Calculated properties

Q: What does r2SCAN+U give for FeV6Sb3O24 (No. 146)?
A: The volume is 16 Å^3/atom.

Q: What does DFT-PBEsol give for Ti2AlC MAX phase (No. 194) (uniaxial strain ε = -2% along [0001])?
A: The volume is 13 Å^3/atom.

Q: What does DFT-r2SCAN give for ScRh7 (No. 225)?
A: The volume is 14 Å^3/atom.

Q: What does rVV10 give for Ru2CuAl6 (P-3m1)?
A: The volume is 17 Å^3/atom.

Task: estimate the DFT-PBEsol result for Na2MgPbSe4 (No. 82) (external pressure of 1 GPa) (remark: doubtful: it relaxed to a cell whose proportions differ from the given one's by over 8%).
Answer: volume 27 Å^3/atom

Task: estimate the DFT-r2SCAN result for La3ZnAl2 (No. 164).
Answer: volume 27 Å^3/atom

Q: What does DFT-r2SCAN give for Ca2Fe9O13 (No. 12)?
A: The volume is 10 Å^3/atom.

Q: What does DFT-r2SCAN give for Pd8SbAs2 (C2/m)?
A: The volume is 16 Å^3/atom.